{"formula": "Ni3(PO4)2", "sg": "P-1", "xc": "r²SCAN+U", "bulk modulus B [GPa]": 99}
{"formula": "C16H15NO3S2", "sg": "P-1", "xc": "r²SCAN+rVV10", "2p-projected electron count per N site in the occupied bands": 3.7, "N 2p-band center vs. VBM (occupied states) [eV]": -5.98, "3p-projected electron count per S site in the occupied bands": 2.6, "S 3p-band center vs. VBM (occupied states) [eV]": -5.07}
{"formula": "K3Sm2HoTe6", "sg": "C2/m", "xc": "hybrid DFT (HSE06)", "remark": "4f levels left out", "theoretical minimum direct band gap [eV]": 2.53, "theoretical energy gap including spin-orbit interaction [eV]": 1.58, "theoretical direct band gap with SOC [eV]": 2.40}
{"formula": "Ta4SnGeC2", "sg": "P-6m2", "xc": "DFT (r2SCAN)", "DOS(EF) (with SOC) [per eV per atom]": 0.28}
{"formula": "AlW2MoO8", "sg": "P2/c", "xc": "hybrid DFT (HSE06)", "high-frequency dielectric constant": 6.11, "refractive index": 2.47, "Δn": 0.156, "normal-incidence reflectivity from ε∞": 0.180, "electronic contribution to the polarizability [Å³ per formula unit]": 19.5}
{"formula": "C12H20CoN2O12", "sg": "C2/m", "case": "pressurized to 2 GPa", "xc": "r²SCAN+SOC", "largest local magnetic moment (spin contribution) [Bohr magnetons]": 2.739, "largest single-atom μ_orb (magnitude) [Bohr magnetons]": 0.070}
{"formula": "alpha-antimony tritelluride", "case": "substitutional iodine impurity at the tellurium site (I_{Te}), 6c site at fractional coordinates (0, 0, 0.21), growth optimized for forming this defect", "xc": "r²SCAN+rVV10 with HSE06 band edges", "remark": "further charges may be stable", "E_form at the VBM (q = +1) [eV]": 0.68, "E_form at the VBM (q = 0) [eV]": 1.12}
{"formula": "PuIn3(110) slab", "sg": "Pm-3m", "case": "2 In termination above PuIn and, on the other side, PuIn termination above 2 In", "xc": "DFT (r2SCAN)", "mean surface energy γ [J/m^2]": 1.00, "mean surface stress (fxx + fyy)/2 (tension positive) [N/m]": 0.4}
{"formula": "Cu3SiSe2S2", "sg": "C2", "xc": "DFT (r2SCAN)", "remark": "metallic, and in good metals electrons carry most of the heat", "B/G": 2.74, "P-wave velocity VP [km s⁻¹]": 5.02, "transverse speed of sound [km s⁻¹]": 2.49, "average elastic wave velocity vm [km s⁻¹]": 2.79, "Debye characteristic temperature [K]": 312, "minimal lattice thermal conductivity (k_min) [W/(m K)]": 0.78}
{"formula": "KH2SI", "sg": "Pmma", "xc": "r²SCAN+rVV10", "electric field gradient (EFG) Vzz at iodine nuclei [×10²¹ V/m²]": -1.82, "electric field gradient asymmetry η at the iodine nucleus": 0.41, "absolute value of the nuclear quadrupole coupling constant of iodine [MHz]": 30.3, "highest zero-field quadrupole resonance frequency of the I nuclei [MHz]": 8.81}
{"formula": "BaPt2S4", "sg": "P21/m", "xc": "r²SCAN shifted to the HSE06 gap", "theoretical absorption edge offset above Eg [eV]": 0.18, "direct absorption onset at α = 10 μm⁻¹ [eV]": 2.85, "direct absorption coefficient at 589 nm [per μm]": 0.00, "ideal solar cell efficiency η (thickness L = 0.5 μm, direct absorption) [%]": 14.5}
{"formula": "Sr2ZnHfSe5", "sg": "Cmc21", "xc": "r²SCAN+rVV10", "energy separation between the two highest valence bands [eV]": 0.00}